TaMo15 [Pm-3m] by HSE -> bulk modulus 286 GPa
C4H7NO2S [P2_12_12_1] by r2SCAN+rVV10 -> bulk modulus 20 GPa
Hf2Fe3Co [R-3m] by r²SCAN -> bulk modulus 162 GPa
CsCl-type GaRu by r²SCAN -> bulk modulus 227 GPa
Hf3InS6 [P-31m] by r²SCAN -> bulk modulus 31 GPa
GaMn3Pd4 [I4/mmm] by r²SCAN -> bulk modulus 145 GPa
Pt3Si4TiY2 [P-4m2] by r²SCAN -> bulk modulus 154 GPa
titanite-type AlCaFO4Si by r²SCAN -> bulk modulus 140 GPa
MnSbSe2Br [Pnma] by r2SCAN+rVV10 -> bulk modulus 38 GPa
ordered Hg0.5Cd0.5O [P2_1/c] by r2SCAN+rVV10 -> bulk modulus 65 GPa
Nb2Ni6Ta5 [R-3m] by r²SCAN -> bulk modulus 226 GPa
Al6Cd2W3Zn [Fmmm] by PET-OMat-S (machine-learned potential) -> bulk modulus 132 GPa
CaPd2Si2 [P4/nmm] by r²SCAN -> bulk modulus 114 GPa
ordered Bi3O4I0.5Cl0.5 [I4/mmm] by MACE-MPA-0 (machine-learned potential) -> bulk modulus 68 GPa
Sc3As2Se [Immm] by r²SCAN -> bulk modulus 90 GPa
As2BaMnO8 [C2/m] by r2SCAN+U -> bulk modulus 66 GPa
LaSi2Al2 [I4/mmm] by GGA-PBEsol -> bulk modulus 87 GPa
La5SbTe4 [I4/mmm] by r2SCAN+rVV10 -> bulk modulus 60 GPa
ordered Cs0.5K0.5O4Cl [R-3m] by SevenNet-l3i5 (machine-learned potential) -> bulk modulus 13 GPa
ScSnO2 [R-3m] by GGA-PBEsol -> bulk modulus 126 GPa
GeIr4Zn2Zr [P4/mmm] by r²SCAN -> bulk modulus 233 GPa
Cd6S5Te [P3m1] by GGA-PBEsol -> bulk modulus 56 GPa
FN2Sr2 [C2/c] by r²SCAN -> bulk modulus 56 GPa
Mg4ZnS5 [I4/m] by GGA-PBEsol -> bulk modulus 81 GPa
CoHf3Sb2Zr3 [P-62m] by r²SCAN -> bulk modulus 128 GPa
Ba2NaO [Cmme] by r²SCAN -> bulk modulus 10 GPa
PSc2Se [R-3m] by r²SCAN -> bulk modulus 94 GPa
Ba2H6MnO16P4 [P2_1/c] by r2SCAN+U -> bulk modulus 61 GPa
B2FeO6Sn2 [C2/m] by r2SCAN+U+rVV10 -> bulk modulus 37 GPa
AgMgScZr [P4mm] by r²SCAN -> bulk modulus 70 GPa
AlGaPd2Sr [P4/nmm] by r²SCAN -> bulk modulus 86 GPa
LaMg8Ag4 [I4/mmm] by r²SCAN -> bulk modulus 56 GPa